Computed values

compound; symmetry; case; method; result
HfZr₂Ag; Cmmm; -; HSE; DOS near EF (about ±0.4 eV) 0.690 states/eV per atom
Sr₂CdGeN; P2₁/m; (001) in-plane biaxial strain of -2%; DFT-LDA; DOS near EF (about ±0.2 eV) 0.434 states/eV per atom